Calculated properties

1. La2CuSiN4 (space group P21/m): r²SCAN magnetic moment 1.00 μB per formula unit
2. RbCuMnTe₂ (space group I4̄m2, tetragonal): LDA (remark: other calculations of this phase find no net moment) magnetic moment 4.91 μB per formula unit
3. SrCo₂Ge₂ (space group I4/mmm, tetragonal): GGA-PBE net magnetic moment 0.00 μB/formula unit
4. Sc₃Cu (space group Pnma, orthorhombic): r²SCAN magnetic moment 0.00 μB per formula unit